First-principles data

1. Fe5Ni4 [No. 139]: r²SCAN+DMFT at 600 K with a fixed double counting relative change in ρ at one-tenth of the assumed scattering rate 4 %, electronic thermal conductivity κ_e in the paramagnetic state at 600 K from DMFT 17.1 W/m·K